DFT results

We ran PBEsol on rhombohedral PbSi<sub>4</sub>C<sub>5</sub> (R3m) and found that its calculated bandgap is 0.00 eV.

We ran HSE06 on TlBi2InO6 (R3) and found that its calculated E<sub>g</sub> (direct) is 3.42 eV, its calculated band gap including spin-orbit coupling is 3.19 eV and its calculated direct band gap with SOC is 3.30 eV.